First-principles data

## Al3CuLa (space group No. 107)
r²SCAN results
plasma frequency: 4.30 eV
rms Fermi velocity: 7.03 ×10⁵ m/s
resistivity times mean free path: 20.3 ×10⁻¹⁶ Ω m²
lowest plasma frequency: 3.74 eV
highest plasma frequency: 4.56 eV
resistivity times mean free path along best axis: 19.0 ×10⁻¹⁶ Ω m²

## AuCuY2 (space group No. 38)
r²SCAN results
plasma frequency: 3.74 eV
rms Fermi velocity: 4.09 ×10⁵ m/s
resistivity times mean free path: 15.3 ×10⁻¹⁶ Ω m²
lowest plasma frequency: 3.23 eV
highest plasma frequency: 4.18 eV
resistivity times mean free path along best axis: 12.5 ×10⁻¹⁶ Ω m²

## Co3Ir2Ni2 (space group No. 12)
r²SCAN results
plasma frequency: 4.39 eV
rms Fermi velocity: 3.50 ×10⁵ m/s
resistivity times mean free path: 10.9 ×10⁻¹⁶ Ω m²
lowest plasma frequency: 4.06 eV
highest plasma frequency: 4.56 eV
resistivity times mean free path along best axis: 9.59 ×10⁻¹⁶ Ω m²

## AlCa3Ga3 (space group No. 12)
r²SCAN results
plasma frequency: 2.74 eV
rms Fermi velocity: 3.80 ×10⁵ m/s
resistivity times mean free path: 26.3 ×10⁻¹⁶ Ω m²
lowest plasma frequency: 2.12 eV
highest plasma frequency: 3.50 eV
resistivity times mean free path along best axis: 17.1 ×10⁻¹⁶ Ω m²